AuSb2 (space group P-3m1) / r2SCAN+rVV10 / stiffness matrix element C11 111 GPa / stiffness matrix element C12 48.5 GPa / stiffness matrix element C13 63.8 GPa / stiffness matrix element C33 99.7 GPa / stiffness matrix element C44 38.6 GPa / stiffness matrix element C14 -23.9 GPa
Y2RuGa8 (space group P4/mmm) / r2SCAN meta-GGA / stiffness matrix element C11 169 GPa / stiffness matrix element C12 33.0 GPa / stiffness matrix element C13 52.9 GPa / stiffness matrix element C33 161 GPa / stiffness matrix element C44 54.8 GPa / stiffness matrix element C66 42.3 GPa
KCeSiS4 (space group P21) / r2SCAN+rVV10 and HSE06 / stiffness matrix element C46 -0.8 GPa
NbP2 (space group C2/m) / r2SCAN meta-GGA / stiffness matrix element C46 22.6 GPa